DFT results

At the Boltzmann equation in r2SCAN level, orthorhombic cesium copper silicide (Cs3CuSi4) (space group #59) (temperature: 300) shows a mean lattice thermal conductivity in r2SCAN at 300 K of 0.78 W/(m K), a lattice thermal conductivity in its worst direction at 300 K by the Boltzmann equation in r2SCAN of 0.38 W/(m K), a ratio of the best direction's lattice thermal conductivity to the worst's at 300 K by the Boltzmann equation in r2SCAN of 3.78, a mean width of the phonons, as a share of their frequency, at 300 K by the Boltzmann equation in r2SCAN of 4.77 % and a share of the lattice thermal conductivity that is tunnelling between modes at 300 K by the Boltzmann equation in r2SCAN of 9.35 %.